Formula & Symmetry & Case & Theory & Quadrupole splitting (QS) at the Au site [mm/s] \\
\hline
Ni4AuSe8 & F-43m & 197Au nuclear gamma resonance (NGR) spectrum & r2SCAN & 0.00 \\
Ti3AuC & Pm-3m & 197Au Mössbauer spectrum & r2SCAN & 0.00 \\